Computed values

Crystal	Symmetry	Case	Theory	Remark	Result
Sc2InAlC	P4/mmm	-	TM	-	DOS within ~0.4 eV of EF 0.270 states/eV per atom
monoclinic TiVRh	P2/c	5 GPa	HSE06 hybrid DFT	-	DOS within ~0.4 eV of EF 0.605 states/eV per atom
orthorhombic WMoC₂	Imm2	point defect Se(C) (next to 4 Mo and 2 W), sublattice concentration 1/16	r²SCAN+SOC	-	DOS within ~0.4 eV of EF 0.172 states/eV per atom
rhombohedral Sr₂Rh₃Sn	R3̄m	point defect Pb(Sn), sublattice concentration 1/4	HSE06 hybrid DFT	-	DOS within ~0.4 eV of EF 0.405 states/eV per atom
hexagonal AuCu₂Sn₃	P6₃/mmc	neutral point defect Au(Cu), 36-atom host supercell	GGA-PBEsol	-	DOS within ~0.4 eV of EF 0.318 states/eV per atom
Fe3AlGe2	P6/mmm	spins alternating (0001) planes	r2SCAN meta-GGA	-	DOS within ~0.4 eV of EF 0.390 states/eV per atom; maximum atom-resolved spin moment 2.201 Bohr magnetons; total energy with respect to the ferromagnetically initialised solution -34.82 meV per Fe atom
rhombohedral Hf₇Rh₆	R3̄m	-	GGA-PBEsol	-	DOS within ~0.4 eV of EF 0.797 states/eV per atom
cubic HfMn	Fd3̄m	point defect Y(Hf), sublattice concentration 1/12	r²SCAN+rVV10	doubtful: the run may have ended in a false, metastable or unconverged electronic or spin state	DOS within ~0.4 eV of EF 0.958 states/eV per atom; spin polarization near EF -41.75 %; cell spin magnetic moment 28.02 Bohr magnetons; maximum atom-resolved spin moment 3.404 Bohr magnetons
cubic ZrRhNiIn	F4̄3m	neutral point defect V(Rh), 32-atom host supercell	r2SCAN meta-GGA	-	DOS within ~0.4 eV of EF 0.718 states/eV per atom
tetragonal CaMg₄Pd₂	P4₂/mnm	-	HSE12s	-	DOS within ~0.4 eV of EF 0.364 states/eV per atom
orthorhombic Mn₄InCo₇Si₄	Immm	dopants close together	r2SCAN meta-GGA	-	DOS within ~0.4 eV of EF 0.258 states/eV per atom; spin polarization near EF 45.97 %; cell spin magnetic moment 44.3 Bohr magnetons; maximum atom-resolved spin moment 3.434 Bohr magnetons
monoclinic Y₃Fe₇Co₂	C2/m	point defect Pt(Co), sublattice concentration 1/6	r2SCAN meta-GGA	-	DOS within ~0.4 eV of EF 0.717 states/eV per atom; spin polarization near EF -55.14 %; cell spin magnetic moment 53.86 Bohr magnetons; maximum atom-resolved spin moment 2.767 Bohr magnetons